Simulation summary

According to r²SCAN+rVV10, LiPCl6 (space group R-3) has a net moment per formula unit of 0.00 μB.
According to r²SCAN+rVV10, monoclinic LaLiCs2I6 (space group P2_1/c, No. 14) has a net moment per formula unit of 0.00 μB.
According to r²SCAN, orthorhombic BiTi2O (space group Cmmm, No. 65) has a net moment per formula unit of 0.00 μB.
At the r²SCAN level, tetragonal Ni12Si5 (space group I4/m, No. 87) shows a net moment per formula unit of 0.00 μB.
At the RPBE level, stannite Cu2MnSnSe4 (space group I-42m) (remark: other calculations of this phase find no net moment) shows a net moment per formula unit of 4.75 μB.
According to r²SCAN, monoclinic Al2Mn3Re3Y2B2 (space group Cm, No. 8) has a net moment per formula unit of 0.00 μB.
According to GGA-PBEsol, cubic V7As (space group Im-3m, No. 229) has a net moment per formula unit of 0.00 μB.
At the r²SCAN+rVV10 level, TlSe-type GaInTe2 (space group I4/mcm, No. 140) shows a net moment per formula unit of 0.00 μB.
At the GGA-PBEsol level, cubic Laves phase Al2U (remark: other calculations of this phase find no net moment) shows a net moment per formula unit of 2.28 μB.
At the r²SCAN level, Ti2MnIn (space group Fm-3m) shows a net moment per formula unit of 0.98 μB.
According to HSE06, monoclinic La4B5H9O10 (space group C2, No. 5) has a net moment per formula unit of 0.00 μB.
According to GGA-PBEsol, tetragonal SnNi8 (space group I4/mmm, No. 139) has a net moment per formula unit of 2.35 μB.
According to r²SCAN+rVV10, monoclinic Hf3ScS6 (space group C2/m, No. 12) has a net moment per formula unit of 0.00 μB.
At the r²SCAN level, tetragonal Al4Ra (space group I4/mmm, No. 139) shows a net moment per formula unit of 0.00 μB.
According to SOGGA, trigonal ZnMnPb2O2SeS (space group P3m1, No. 156) (remark: another spin order may be lower) has a net moment per formula unit of 5.00 μB.
At the LDA level, tetragonal USbS (space group P4/nmm, No. 129) shows a net moment per formula unit of 2.48 μB.
At the r²SCAN+D3(BJ) level, TiReS3Se (space group P3m1) (remark: another spin order may be lower) shows a net moment per formula unit of 0.75 μB.
According to r²SCAN, VFeSb (space group F-43m) has a net moment per formula unit of 0.00 μB.
According to r²SCAN, cubic AgAc (space group Pm-3m, No. 221) has a net moment per formula unit of 0.00 μB.
At the r²SCAN level, MgCu9Sn2 (space group P-4m2) shows a net moment per formula unit of 0.00 μB.
According to r²SCAN, monoclinic Li5SbO5 (space group C2/m, No. 12) has a net moment per formula unit of 0.00 μB.
According to r²SCAN+rVV10, orthorhombic Rh5Fe2Si (space group Pbam, No. 55) has a net moment per formula unit of 9.82 μB.
According to r²SCAN, hexagonal V16N17 (space group P-6m2, No. 187) (remark: the magnetic order is undecided) has a net moment per formula unit of 0.81 μB.
According to r²SCAN, Ba5Ru4O15 (space group R-3m) has a net moment per formula unit of 0.00 μB.